Calculated properties

tetragonal Al4Ag3La2Ge (space group P-4m2) by PET-OMat-S (machine-learned potential) -> shear modulus (Hill average) 21.58 GPa, Young's modulus (Hill average) 59.10 GPa, elastic constant C11 117.1 GPa, elastic constant C12 42.43 GPa, elastic constant C13 64.22 GPa, elastic constant C33 101.6 GPa
monoclinic InAu2Ca8 (space group C2/m) by DFT-r2SCAN -> interband ε2 (3 eV) 3.5, interband ε2 (5 eV) 3.7
MgHfCoIr (space group F-43m) by DFT-r2SCAN -> formation energy -0.6 eV per atom
CdBeSe2 (space group Pmc21) by DFT-r2SCAN (remark: signs depend on the cell's orientation) -> Pockels coefficient (r33) -2.34 pm/V, Pockels coefficient (r23) 1.61 pm/V, Pockels coefficient (r42) 1.20 pm/V, Pockels coefficient (r51) 0.81 pm/V, Pockels coefficient (r13) 0.28 pm/V
tetragonal Bi2YO4Cl (space group P4/mmm) by r²SCAN+SOC -> undoped Seebeck coefficient (900 K) -586 μV/K
trigonal Al2TaTi3N2 (space group P3m1), S-on-N substitution (next to 3 Ta and 3 Ti), 1 of 8 replaced by DFT-HSE06 -> density of states within about 0.4 eV of the Fermi level 0.356 states/eV per atom
rhombohedral Al4IrNiCo2 (space group R-3m) by DFT-r2SCAN -> states at the Fermi level per eV per atom of its element (Co 3d) 0.25, states at the Fermi level per eV per atom of its element (Ni 3d) 0.21, states at the Fermi level per eV per atom of its element (Ir 5d) 0.18, states at the Fermi level per eV per atom of its element (Al 3p) 0.12
Na2FeSe2 (space group Ibam) by DFT-HSE06 -> calculated least direct gap 2.12 eV
orthorhombic AuCeFrSe3 (space group Cmcm) by r²SCAN+rVV10 -> energy above hull 0.0 meV/atom, density 7.20 g/cm³, formation energy with spin-orbit coupling -1.398 eV/atom
orthorhombic TaInBa4O8 (space group Cmmm), hole carriers by r²SCAN+SOC -> Seebeck coefficient at 300 K (doping 1e+18 per cm³) 641 μV/K, Seebeck coefficient at 300 K (doping 1e+19 per cm³) 445 μV/K, Seebeck coefficient at 300 K (doping 1e+20 per cm³) 267 μV/K, Seebeck coefficient at 300 K (doping 1e+21 per cm³) 145 μV/K
tetragonal RhNb3(110) slab (space group P4/mmm) by DFT-r2SCAN -> work function 3.8 eV
KCuTe (space group P213) by DFT-PBEsol -> bulk modulus 32 GPa
tetragonal AlPt3(001) slab (space group I4/mcm), half a layer of Pt termination above PtAl by DFT-r2SCAN -> surface energy 2.3 J/m²
CsPuH2Br8 (space group P-1) by r²SCAN+rVV10 -> field gradient Vzz (Cs) 1.39 ×10²¹ V/m², field gradient's asymmetry (Cs) 0.92, quadrupole coupling size (Cs) 0.115 MHz, highest NQR line (Cs) 0.022 MHz, field gradient Vzz (H) 1.74 ×10²¹ V/m², field gradient's asymmetry (H) 0.01
Y2TiNi4Ge3 (space group P-4m2) by DFT-r2SCAN -> resistivity times mean free path along worst axis 27.1 ×10⁻¹⁶ Ω m², spin polarisation of current 15 %
cubic Sn3PbCl8 (space group Pm-3m) by r²SCAN+rVV10 -> energy above hull 63 meV/atom, cohesive energy 3.22 eV/atom, density 4.29 g/cm³, formation energy with spin-orbit coupling -1.180 eV/atom
BaV2F12 (space group P1), sheet, 1 layer by r²SCAN+D3(BJ) -> cleavage energy 0.1 J/m²
rhombohedral TcMgCN (space group R3m) by DFT-r2SCAN -> bulk modulus 244 GPa
Li2PbGeS4 (space group I-42m), on the r2SCAN structure by evGW0 -> calculated least direct gap 3.69 eV
cubic caesium aluminate (CsAlO2) (space group Fd-3m) by DFT-HSE06 -> calculated least direct gap 6.15 eV, calculated band gap with spin-orbit coupling 6.14 eV
tetragonal Al2CoTi (space group P4/mmm), neutral Co-on-Ti antisite, 32-atom supercell, referenced to the pure elements by MACE-MPA-0 (machine-learned potential) -> formation energy 0.6 eV
tetragonal dichromium boride (Cr2B) (space group I4/mcm), (103) facet, spin-paired calculation by DFT-r2SCAN -> work function 4.5 eV [measured: Cr2B (phase not stated): work function = 2.58 eV (298 K)]
tetragonal Cd12Ge17B8O58 (space group P-4) by revPBE -> calculated band gap 1.9 eV [measured: Cd12Ge17B8O58 (phase not stated): band gap = 4.27 eV (powder)]
Rb2Y3BO4N2 (space group R-3m) by r²SCAN+U ΔSCF, scaled to measurement -> estimated energy of Ce³⁺'s lowest 4f-5d absorption 2.21 eV
hexagonal strontium monotelluride (SrTe) (space group P6_3/mmc) by DFT-r2SCAN -> density 4.68 g/cm³, energy above competing phases 63 meV/atom, cohesive energy 4.01 eV/atom [measured: SrTe (Fm-3m): cohesive energy = 165 kcal/mol; SrTe (rock-salt, Fm-3m): density = 4.83 g/cm³]
orthorhombic Hf2AgTeO8 (space group Cmmm), T = 300 K by DFT-r2SCAN -> lattice thermal conductivity 13 W/(m K), isotopically pure lattice thermal conductivity 13 W/(m K), lattice thermal conductivity in 100 nm grains 8.6 W/(m K), lattice thermal diffusivity 5.1 mm²/s, isochoric heat capacity 2.57 MJ/(m³ K), heat capacity weighted anharmonic linewidth percent of frequency 1.4
monoclinic sodium orthothioborate (Na3BS3) (space group C2/c), neutral vacancy on the B sublattice, simulation box of 28 atoms by DFT-HSE06 -> calculated gap between filled and empty levels 0.000 eV
monoclinic Ga4Zn4Y3 (space group C2/m), neutral vacancy on the Zn sublattice, 33-atom supercell, referenced to the pure elements by DFT-r2SCAN -> formation energy 1.2 eV
orthorhombic CrIn2CaF6 (space group Pmmn) by r²SCAN+U -> energy above hull 123 meV/atom, density 4.33 g/cm³
orthorhombic KCu3O9S2Cl (space group Pnma) by r²SCAN shifted to the HSE06 gap -> refractive index at 589 nm (along a) 1.81, refractive index at 589 nm (along b) 1.74, refractive index at 589 nm (along c) 1.81 [measured: KCu3O9S2Cl (kamchatkite, Pna21): refractive index = 1.759 (at 589 nm, greatest principal value), refractive index = 1.718 (at 589 nm, middle principal value)]
zincite (zinc monoxide), -3% (10-10) biaxial strain, out-of-plane dimension fixed by Tersoff (force field) -> energy relative to the unstrained cell 22.34 meV/atom, mean in-plane stress, positive in tension -10.62 GPa
RuCo2Ni2 (space group R-3m), +0.8% biaxial strain in the (0001) plane by HISS -> density of states within about 0.2 eV of the Fermi level 0.414 states/eV per atom, spin polarisation near the Fermi level -40.30 %, largest spin moment on one atom 1.863 μB